Calculated properties

compound	space group	system	functional	remark	result
Sc6BiSb2S3	C2/m	-	PBEsol	-	longitudinal speed of sound in a polycrystal 5.276 km/s; transverse speed of sound in a polycrystal 3.008 km/s; elastic Debye temperature 362.7 K
Bi2 Pd1 Pt1	No. 164	(112̄0) surface plane, sites: 2	RPA, on RPBE's structures	-	adsorption energy of CO in the RPA -0.77 eV
Sb3 Se3 Te1	No. 217	-	r²SCAN+rVV10	-	shear modulus 11 GPa; Young's modulus 30 GPa
Mn₁.₂₅Sc₃.₇₅Ge₃	No. 193	disordered solid solution	r2SCAN	-	volume 19.1 Å³ per atom
Cu2CdGeS2Se2	Fmm2	-	r2SCAN	-	calculated band gap 0.48 eV
chalcopyrite AgGaS₂	No. 122	(102) surface plane, S-terminated, with Ag₂Ga₂S₂ beneath	r2SCAN	-	filled surface states above valence top 0.28 eV; tensile surface stress averaged over directions 0.2 N/m
Ag1 Bi1 P2 S6	No. 2	-	HSE06+SOC	-	undoped conductivity over relaxation time (best conducting, 900 K) 0.00058 ×10¹⁸ per Ω m s; undoped conductivity over relaxation time (second, 900 K) 0.00031 ×10¹⁸ per Ω m s; undoped conductivity over relaxation time (third, 900 K) 0.00027 ×10¹⁸ per Ω m s
As34 Mg1 Si30	No. 12	-	r²SCAN+rVV10	-	calculated band gap 0.45 eV
Ba2Pd4In3Sn	P-4m2	(101) surface, ending in Ba over Ba and PdSn and, on the other side, ending in PdIn over PdIn and PdIn	r2SCAN	-	mean surface energy 0.84 J/m²; mean tensile surface stress averaged over directions 0.5 N/m
stannite Ag₂CdGeSe₄	-	-	r²SCAN+SOC	The undoped crystal's own electrons and holes change the coefficient by 10 μV/K or more up to 10¹⁹ per cm³ at 600 K and up to 10²⁰ at 900 K, and the second set's often at heavier doping and lower temperature too. Those values, of which some even have their sign reversed, hang on the gap, and on giving electrons and holes the same relaxation time. r2SCAN usually makes a gap too narrow. HSE06 gives these bands a gap of 0.81 eV	undoped Seebeck coefficient (a, 300 K) -372 μV/K; undoped Seebeck coefficient (a, 600 K) -182 μV/K; undoped Seebeck coefficient (a, 900 K) -120 μV/K; undoped Seebeck coefficient (c, 300 K) -349 μV/K; undoped Seebeck coefficient (c, 600 K) -180 μV/K; undoped Seebeck coefficient (c, 900 K) -135 μV/K
Co3 Ir4 Ru1	No. 123	-	r2SCAN	-	shear modulus 169 GPa; Young's modulus 422 GPa; Poisson ratio 0.25; density 16.8 g/cm³; hydrostatic bulk modulus 285 GPa; universal anisotropy index 0.66
Cd4 Hg1 Se5	No. 160	-	r²SCAN+rVV10 and r²SCAN	-	mean electronic permittivity 7.75